Calculated properties

| Formula | Symmetry | Method | Result |
|---|---|---|---|
| Bi2AlIn | R-3m | PET-OMAD-S (machine-learned potential) | unit cell volume (hexagonal axes) 331.9 Å³; number of formula units Z 3; volume per atom 27.66 Å³ |
| BaSrIn2Se5 | Pbca | r2SCAN | volume of the conventional unit cell 2202 Å³; number of formula units Z 8 |
| LaAuZn | P-6m2 | r2SCAN | cell volume (3 atoms) 70.12 Å³ |
| Cu2GdLa3O8 | P4mm | r2SCAN | unit cell volume 195.3 Å³; number of atoms in the cell 14 |
| AgInZrTe3 | P21/m | PBEsol | volume of the unit cell (12 atoms) 335.8 Å³ |
| GaAlZn4Y6 | C2/m | r2SCAN+SOC | volume of the conventional unit cell 548.0 Å³; number of atoms in the cell 24 |
| GdNi2Ga3 | Cmcm | PBE+U | volume of the conventional unit cell (24 atoms) 391.4 Å³ |
| Cd2ZnSb2P4 | P-42m | PBE | unit cell volume (Z = 1) 233.7 Å³ |
| Y2O2Se | I4/mmm | MACE-MPA-0 (machine-learned potential) | unit cell volume (Z = 2) 179.3 Å³; volume per atom 17.93 Å³ |
| Na2BeSiSe4 | I-4 | r2SCAN | cell volume V (Z = 2) 376.3 Å³; volume per atom 23.52 Å³ |
| AgGdOSe | P4/nmm | PET-OMat-S+D3(BJ) (machine-learned potential) | cell volume (8 atoms) 144.9 Å³ |
| Co3MoCr2Ta6 | Immm | HISS | conventional cell volume 360.1 Å³; number of formula units Z 2 |